First-principles data

Q: What does DFT (r2SCAN) give for RbC<sub>3</sub>O<sub>3</sub> [C2/m]?
A: The elastic stiffness C46 is -4.6 GPa.

Task: estimate the DFT (r2SCAN) result for La<sub>2</sub>TiIr<sub>4</sub>Si<sub>3</sub> [P-4m2].
Answer: elastic stiffness C11 257 GPa, elastic stiffness C12 136 GPa, elastic stiffness C13 127 GPa, elastic stiffness C33 234 GPa, elastic stiffness C44 69.4 GPa and elastic stiffness C66 82.0 GPa